Compound  Symmetry  Functional  Remark  Magnetic moment [μB/formula unit]
CsFeSe2  #15  r²SCAN+rVV10  -  3.0
KMoF4  #63  PBE  -  0.00
La4O4Se3  #12  r²SCAN+rVV10  -  0.00
K2BaBeI4Br2  #36  r2SCAN  -  0.00
V2Rh2Au  #127  r2SCAN  -  0.00
CaPtMnSi2  I-4m2  optB88-vdW+SOC  another spin order may be lower  2.36
Li5Cr2V3O10  #2  r²SCAN+U  -  0.00
NaFe2As2  #139  PBE  -  0.00
RbLiOs2O6  #162  r2SCAN  -  0.00
As4Se3  R-3m  r²SCAN+rVV10  -  0.00
La2CoNi2  Immm  r2SCAN  -  0.00
NaVO2  #12  PBE  other calculations of this phase find no net moment  2.0
NaV2O5  #12  r²SCAN+U  -  0.00
NiGaSn  #166  r2SCAN  -  0.00
FeTa2Te6  #123  r²SCAN+rVV10  the magnetic order is undecided  3.14
BeO  #160  HSE06+D3  -  0.00